First-principles data

K2Pa2Te5 in #64 was studied in r2SCAN+rVV10, where its net moment equals 0.22 μB/atom.